Computed values

At the DFT (r2SCAN) level, YbAu3 in Pmmn shows an unscreened free-carrier plasma energy ħω_p of 3.74 eV, a plasmonic figure of merit −ε′/ε″ at 633 nm of 0.92, a solar absorptance of an opaque sample of 30 %, a VLT (10 nm film) of 35 % and an average interband ε₂ between 800 and 2500 nm of 44.